Calculated properties

r2SCAN meta-GGA run on rhombohedral AgMnF6 in R-3, constrained to the ReAgF6 lattice (remark: doubtful) finished: lowest optical phonon at the zone centre (negative if imaginary) = -244.9 cm⁻¹
EAM (force field) run on orthorhombic W3Ta in Immm, +2% (001) biaxial strain, out-of-plane dimension fixed finished: lowest optical phonon at the zone centre (negative if imaginary) = 115.3 cm⁻¹
rVV10 run on trigonal Sn2ZrS2Se4 in P3m1, [0001] axis strained uniaxially by -1.2% finished: lowest optical phonon at the zone centre (negative if imaginary) = 21.30 cm⁻¹
DFT (PBEsol) run on tetragonal FeSr2O2F2 in I4/mmm, [110] axis strained uniaxially by -1.2% finished: lowest optical phonon at the zone centre (negative if imaginary) = 119.6 cm⁻¹